* C19H14Au2Cl2NP (space group P-1, no. 2): r2SCAN+rVV10 electron occupation of the 2p subshell per nitrogen atom 3.0, VBM-referenced center of mass of the occupied N 2p partial DOS -4.92 eV, electron occupation of the 1s subshell per hydrogen atom 0.7, VBM-referenced center of mass of the occupied H 1s partial DOS -5.48 eV, electron occupation of the 5d subshell per gold atom 9.5, VBM-referenced center of mass of the occupied Au 5d partial DOS -2.28 eV
* Sb2O5 (antimony(V) oxide) (space group Fdd2, no. 43), (001) in-plane biaxial strain of -2%: r2SCAN+D3(BJ)-ATM orientationally averaged electronic relative permittivity ε_r,∞ 3.849, long-wavelength refractive index n_∞ averaged over polarisation directions 1.962; vs measured: unstrained Sb2O5 (C2/c): refractive index 2 (at 589 nm)
* Cu2ZnSiSe4 (copper zinc silicon selenide) (space group I-4, no. 82), temp. 600 K: DFT (r2SCAN) phononic part of the thermal conductivity 2.2 W/(m·K), k_L (no isotope scattering) 2.2 W/(m·K), κ_L at 100 nm grain size 1.4 W/(m·K), lattice thermal diffusivity (D_lat) 1.2 mm²/s, C_V/V 1.92 MJ/(m³ K), heat-capacity-weighted anharmonic phonon linewidth as a percentage of frequency 5.6
* Ti6AgSn2 (space group P-62m, no. 189): MACE-MPA-0 (machine-learned potential) (remark: without LO-TO splitting) top zone-centre optical mode 207 cm⁻¹
* C6H4ClNO (space group P21, no. 4), at 1 GPa: mTASK (remark: doubtful) conduction-band effective mass 5.27 m0
* TiSn2O6 (space group P-31m, no. 162): DFT-LDA V/N 11.1 A^3/atom
* K2Cr2SnO6 (space group C2/m, no. 12): r2SCAN+U energy above the convex hull 0.0 meV per atom, ρ 4.39 g/cm3, heat of formation with spin-orbit effects included -2.142 eV atom⁻¹
* Ba2Pd3PtSb4 (space group P-4m2): DFT (r2SCAN) dip position in the reflection spectrum 520 nm, reflectance at the dip 31 %
* TiCo2Al3 (space group P4/mmm, no. 123), neutral titanium-on-aluminum antisite (8-fold site), pure-element reservoirs, 24-atom supercell: SevenNet-l3i5 (machine-learned potential) energy of formation 0.16 eV
* K2Tl(HF2)F4 (space group P-1, no. 2): r2SCAN + SOC valence-band spin-splitting energy 0.00 meV, spin-splitting coefficient α_VB 0.00 eV Å, conduction-band spin splitting 0.00 meV, spin-splitting coefficient α for conduction electrons 0.00 eV Å
* TaPt2 (space group Immm, no. 71), at 12 GPa: hybrid DFT (HSE06) softest optical mode frequency at q = 0 (negative if unstable) 120.3 cm⁻¹
* Co2PtNi3 (space group Amm2, no. 38): DFT (r2SCAN) net magnetic moment μ 1.05 μB/atom